Simulation summary

Compound & Space group & System & Method & Remark & Result \\
\hline
CaFeOSe & Pnma, no. 62 & - & r2SCAN & - & square root of the a-axis mean-square displacement of Ca at 298 K 0.092 Å; Ca rms displacement from equilibrium along b, ⟨u_b²⟩^(1/2), at 298 K 0.091 Å; r.m.s. amplitude of thermal vibration of Ca along the c-axis at T = 298 K 0.110 Å; square root of the a-axis mean-square displacement of Fe at 298 K 0.103 Å; Fe rms displacement from equilibrium along b, ⟨u_b²⟩^(1/2), at 298 K 0.101 Å; r.m.s. amplitude of thermal vibration of Fe along the c-axis at T = 298 K 0.110 Å \\
Hf$_{2}$ZrGa & P4/mmm, no. 123 & - & r2SCAN & metallic, and in good metals electrons carry most of the heat & ratio of bulk modulus to shear modulus 1.77; P-wave velocity V$_{P}$ 4.25 km/s; transverse elastic wave velocity v$_{t}$ 2.41 km/s; average sound speed v$_{avg}$ 2.68 km/s; characteristic Debye temperature Θ 294 K; minimum lattice thermal conductivity 0.69 W/m-K \\
Co$_{4}$Cu$_{5}$ & I4/mmm, no. 139 & at the lattice parameters of Pd$_{4}$Cu$_{5}$ & PBEsol+DMFT & - & largest local d moment surviving at long times in the paramagnet 1.609 μ_B; highest instantaneous on-site magnetic moment of the d electrons 1.857 μ_B \\
Ba$_{3}$Al$_{2}$Si$_{3}$ & Cmcm, no. 63 & - & r2SCAN & - & (ρλ)_max (worst transport axis) 172 ×10⁻¹⁶ Ω m² \\
In$_{2}$Ga$_{2}$SbAs$_{3}$ & C2, no. 5 & - & HSE06 & - & electron band mass 0.03 m0 \\
MgHf$_{12}$In$_{3}$ & P4/mmm, no. 123 & - & r2SCAN & - & (ρλ)_max (worst transport axis) 21.6 ×10⁻¹⁶ Ω m² \\
C10H16Ag2I4N4 & P-1 & electrons & r2SCAN + SOC & - & thermopower S with 1e+18 carriers/cm³ at room temperature -598 μV/K; thermopower S with 1e+19 carriers/cm³ at room temperature -400 μV/K; thermopower S with 1e+20 carriers/cm³ at room temperature -212 μV/K; thermopower S with 1e+21 carriers/cm³ at room temperature -60 μV/K \\
MnNbO$_{4}$ & Pm, no. 6 & - & HSE06 & - & maximum absolute local magnetic moment on Mn (atomic-sphere integration) 3.30 μ_B \\